r2SCAN+rVV10 gives trigonal Fr3Sb2Cl9 (P-3m1) a minimum Sb–Cl interatomic distance of 2.51 Å and a minimum Fr–Cl interatomic distance of 3.74 Å.